Computed values

At the r2SCAN level, Li8SeO3 (Pm-3m) (remark: doubtful: it includes the strain energy of another functional's geometry) shows an alloy formation enthalpy from the Fm-3m parent compounds Li2O and Li2Se of 177.8 meV per atom.